DFT results

crystal & symmetry & method & result \\
\hline
TaMoIr6 & P4/mmm & r²SCAN & quadrupole coupling size (Mo) 0.147 MHz; highest NQR line (Mo) 0.044 MHz \\
Ba2 Bi2 O13 Si4 & C2/c & r²SCAN & quadrupole coupling size (Bi) 260 MHz; highest NQR line (Bi) 42.6 MHz \\
Bi1 Cr1 Mg1 O5 & P2$_{1}$/c & r²SCAN+U & quadrupole coupling size (Mg) 4.47 MHz; highest NQR line (Mg) 1.29 MHz; field gradient Vzz (Cr) -7.42 ×10²¹ V/m²; field gradient's asymmetry (Cr) 0.34; quadrupole coupling size (Cr) 26.9 MHz; highest NQR line (Cr) 13.7 MHz \\
Ga5 Ni1 Sc2 & I4/mmm & r²SCAN & quadrupole coupling size (Ni) 7.65 MHz; highest NQR line (Ni) 3.83 MHz \\
Au3 Mg1 Zr2 & P4/mmm & r²SCAN & quadrupole coupling size (Zr) 7.83 MHz; highest NQR line (Zr) 2.35 MHz \\
SrMgF4 & Cmcm & r²SCAN & quadrupole coupling size (Mg) 4.93 MHz; highest NQR line (Mg) 1.48 MHz \\
Pd6GeBi2 & Immm & r²SCAN & quadrupole coupling size (Bi) 277 MHz; highest NQR line (Bi) 42.6 MHz \\
Cr1 Pd5 S1 & P4/mmm & r²SCAN & quadrupole coupling size (S) 2.48 MHz; highest NQR line (S) 1.24 MHz \\
Au1 Nb1 Ni1 Ti1 & P4mm & r²SCAN & quadrupole coupling size (Nb) 44.9 MHz; highest NQR line (Nb) 7.48 MHz; field gradient Vzz (Ni) -3.91 ×10²¹ V/m²; field gradient's asymmetry (Ni) 0.00; quadrupole coupling size (Ni) 15.3 MHz; highest NQR line (Ni) 7.65 MHz \\
Sr2 Te4 Zr1 & Pbam & r²SCAN+rVV10 & quadrupole coupling size (Zr) 27.9 MHz; highest NQR line (Zr) 8.35 MHz \\
beta1-NiZn & - & r²SCAN & quadrupole coupling size (Zn) 3.86 MHz; highest NQR line (Zn) 1.16 MHz \\
Mg2 Sn1 Zr1 & P4/mmm & r²SCAN & quadrupole coupling size (Zr) 10.2 MHz; highest NQR line (Zr) 3.06 MHz; field gradient Vzz (Sn) 14.5 ×10²¹ V/m²; field gradient's asymmetry (Sn) 0.01 \\
Ru1 Sc1 Sn1 & Cmcm & r²SCAN & quadrupole coupling size (Ru) 26.4 MHz; highest NQR line (Ru) 7.84 MHz; field gradient Vzz (Sn) -7.73 ×10²¹ V/m²; field gradient's asymmetry (Sn) 0.32 \\
HfZr2Pd4Sb4 & I-42m & r²SCAN & quadrupole coupling size (Zr) 3.74 MHz; highest NQR line (Zr) 1.12 MHz \\
CsRb2TeF & P4/mmm & r²SCAN+rVV10 & quadrupole coupling size (Rb) 13.3 MHz; highest NQR line (Rb) 6.63 MHz; field gradient Vzz (Te) 6.26 ×10²¹ V/m²; field gradient's asymmetry (Te) 0.00; field gradient Vzz (F) -1.31 ×10²¹ V/m²; field gradient's asymmetry (F) 0.00 \\
Ba1 O1 Se1 Zn1 & P3m1 & r²SCAN & quadrupole coupling size (Zn) 21.4 MHz; highest NQR line (Zn) 6.42 MHz; field gradient Vzz (O) 6.39 ×10²¹ V/m²; field gradient's asymmetry (O) 0.00; quadrupole coupling size (O) 3.96 MHz; highest NQR line (O) 1.19 MHz \\